Calculated properties

Calculations on La3Bi5O12 (I-43m) with r²SCAN (remark: signs depend on the cell's orientation) yield an ionic contribution to the electro-optic coefficient r41 of -2.11 pm/V.
With r²SCAN+U, we obtain for PbCoSiO4 (Cc) a magnetic moment per atom of 0.0 μB per atom.